Calculations on Zr on Er's site in Er3CuSnS7 [P63] (in the growth that favours it most) with r2SCAN with HSE06 band edges yield a defect formation enthalpy with the Fermi energy at midgap of 0.68 eV. With r2SCAN, we obtain for RhF3 [Cmc21] an effective electron mass in the a direction of 1.1 m_e, a c-axis electron effective mass of 3.4 m_e and an effective mass of electrons along the crystallographic b axis of 3.5 m_e.